First-principles data

According to MS-PBEl, SrAg2Sn3 [P6/mmm] has a conventional cell volume of 158.4 Å³ and a number of formula units Z of 1.
According to TPSS, monoclinic I6 K2 Rb1 Tl3 [C2/m] has a cell volume of 1136 Å³, a number of atoms in the cell of 24 and a volume per atom of 47.34 Å³.
At the HSE06 hybrid DFT level, tetragonal As1 Ca2 La4 N1 Sn2 [I4/mmm] shows a cell volume V (20 atoms) of 598.0 Å³ and a volume per atom of 29.90 Å³.
At the r2SCAN+D4 level, orthorhombic Hg1 Mo1 O4 [Pmn2$_{1}$] shows a unit-cell volume of 185.0 Å³ and a number of formula units Z of 2.
At the r2SCAN+rVV10 level, monoclinic Be1 Br1 H1 [P2$_{1}$/c] shows a unit-cell volume of 210.6 Å³ and a number of formula units Z of 4.
According to r2SCAN meta-GGA, rhombohedral Bi1 O4 U1 [R$\bar{3}$m] has a cell volume V (hexagonal axes) of 245.2 Å³ and a number of formula units Z of 3.
At the r2SCAN meta-GGA level, trigonal B1 Ta2 [P$\bar{3}$m1] shows a conventional cell volume (3 atoms) of 43.54 Å³ and a volume per atom of 14.51 Å³.
At the MACE-MPA-0 (machine-learned potential) level, MoMnFeGa [F-43m] shows a unit cell volume of 209.1 Å³ and a number of formula units Z of 4.